crystal; symmetry; method; TCR at 300 K [% per K]; electrical resistivity at 77 K [uOhm cm]; lowest 8 nm nanowire resistivity among the three axes at 300 K [uOhm cm]; current-weighted carrier mean free path ℓ (300 K) [nm]; Drude relaxation time at 300 K [fs]; Wiedemann–Franz electronic thermal conductivity at 300 K [W/(m·K)]
trigonal Nb₂CTeS; P3m1; PBEsol with spin–orbit coupling; 0.38; 13; 130; 7.9; 21; 7.2